According to r2SCAN, Sc3Ru2Ir (space group P4/mmm) has a field gradient Vzz (Ru) of 0.42 ×10²¹ V/m², a field gradient's asymmetry (Ru) of 0.00, a quadrupole coupling size (Ru) of 4.69 MHz and a highest NQR line (Ru) of 1.41 MHz.

According to r2SCAN, BaCuAuGe2 (space group I-4m2) has a field gradient Vzz (Ba) of 0.05 ×10²¹ V/m², a field gradient's asymmetry (Ba) of 0.00, a quadrupole coupling size (Ba) of 0.275 MHz, a highest NQR line (Ba) of 0.138 MHz, a field gradient Vzz (Cu) of -0.11 ×10²¹ V/m² and a field gradient's asymmetry (Cu) of 0.00.

According to r2SCAN, NiPt12Cu3 (space group P4/mmm) has a field gradient Vzz (Ni) of 5.97 ×10²¹ V/m², a field gradient's asymmetry (Ni) of 0.00, a quadrupole coupling size (Ni) of 23.4 MHz and a highest NQR line (Ni) of 11.7 MHz.

At the r2SCAN level, Sr2LaTaO6 (space group C2/m) shows a field gradient Vzz (Sr) of -5.73 ×10²¹ V/m², a field gradient's asymmetry (Sr) of 0.75, a quadrupole coupling size (Sr) of 42.2 MHz, a highest NQR line (Sr) of 6.71 MHz, a field gradient Vzz (La) of -11.0 ×10²¹ V/m² and a field gradient's asymmetry (La) of 0.10.

At the r2SCAN level, SrNi4Ga8 (space group I4/mmm) shows a field gradient Vzz (Sr) of 3.59 ×10²¹ V/m², a field gradient's asymmetry (Sr) of 0.00, a quadrupole coupling size (Sr) of 26.5 MHz, a highest NQR line (Sr) of 4.41 MHz, a field gradient Vzz (Ni) of -2.69 ×10²¹ V/m² and a field gradient's asymmetry (Ni) of 0.32.

According to r2SCAN+rVV10, Rb2EuCl5 (space group Pnma) has a field gradient Vzz (Rb) of -2.11 ×10²¹ V/m², a field gradient's asymmetry (Rb) of 0.99, a quadrupole coupling size (Rb) of 6.83 MHz and a highest NQR line (Rb) of 3.93 MHz.

At the r2SCAN level, BaCuO2 (space group P4/mmm) shows a field gradient Vzz (Ba) of -21.7 ×10²¹ V/m², a field gradient's asymmetry (Ba) of 0.00, a quadrupole coupling size (Ba) of 124 MHz, a highest NQR line (Ba) of 62.1 MHz, a field gradient Vzz (Cu) of -0.43 ×10²¹ V/m² and a field gradient's asymmetry (Cu) of 0.00.

At the r2SCAN level, Ga4Sb2O9 (space group Pbam) shows a field gradient Vzz (Sb) of -35.7 ×10²¹ V/m², a field gradient's asymmetry (Sb) of 0.09, a quadrupole coupling size (Sb) of 469 MHz and a highest NQR line (Sb) of 141 MHz.

At the r2SCAN level, Ir2FeAl (space group P4/mmm) shows a field gradient Vzz (Fe) of 1.11 ×10²¹ V/m², a field gradient's asymmetry (Fe) of 0.00, a field gradient Vzz (Al) of 0.35 ×10²¹ V/m², a field gradient's asymmetry (Al) of 0.00, a quadrupole coupling size (Al) of 1.23 MHz and a highest NQR line (Al) of 0.369 MHz.

At the r2SCAN level, KTl3Mo2O8 (space group P-3m1) shows a field gradient Vzz (K) of -3.16 ×10²¹ V/m², a field gradient's asymmetry (K) of 0.00, a quadrupole coupling size (K) of 4.61 MHz, a highest NQR line (K) of 2.31 MHz, a field gradient Vzz (Mo) of -1.42 ×10²¹ V/m² and a field gradient's asymmetry (Mo) of 0.00.

At the r2SCAN level, Sr2Ca3Ge4 (space group P21/c) shows a field gradient Vzz (Sr) of 5.56 ×10²¹ V/m², a field gradient's asymmetry (Sr) of 0.33, a quadrupole coupling size (Sr) of 41.0 MHz and a highest NQR line (Sr) of 6.77 MHz.

At the r2SCAN+rVV10 level, SiPF (space group R3m) shows a field gradient Vzz (Si) of 1.51 ×10²¹ V/m², a field gradient's asymmetry (Si) of 0.00, a field gradient Vzz (P) of -6.36 ×10²¹ V/m², a field gradient's asymmetry (P) of 0.00, a field gradient Vzz (F) of 10.8 ×10²¹ V/m² and a field gradient's asymmetry (F) of 0.00.

According to r2SCAN, La2CuGa3Al4 (space group P-4m2) has a field gradient Vzz (La) of -4.08 ×10²¹ V/m², a field gradient's asymmetry (La) of 0.80, a quadrupole coupling size (La) of 20.3 MHz, a highest NQR line (La) of 4.06 MHz, a field gradient Vzz (Cu) of -4.13 ×10²¹ V/m² and a field gradient's asymmetry (Cu) of 0.00.

According to r2SCAN, Pd4Au5In (space group P-1) has a field gradient Vzz (In) of 5.89 ×10²¹ V/m², a field gradient's asymmetry (In) of 0.86, a quadrupole coupling size (In) of 110 MHz and a highest NQR line (In) of 17.2 MHz.

At the r2SCAN+rVV10 level, CoCrSe2 (space group Pmm2) shows a field gradient Vzz (Co) of 1.49 ×10²¹ V/m², a field gradient's asymmetry (Co) of 0.08, a quadrupole coupling size (Co) of 15.1 MHz, a highest NQR line (Co) of 3.24 MHz, a field gradient Vzz (Cr) of 2.46 ×10²¹ V/m² and a field gradient's asymmetry (Cr) of 0.05.

According to r2SCAN+U, CaSc2VO6 (space group P1) has a field gradient Vzz (Ca) of 3.60 ×10²¹ V/m², a field gradient's asymmetry (Ca) of 0.09, a quadrupole coupling size (Ca) of 3.55 MHz, a highest NQR line (Ca) of 0.760 MHz, a field gradient Vzz (V) of 6.70 ×10²¹ V/m² and a field gradient's asymmetry (V) of 0.03.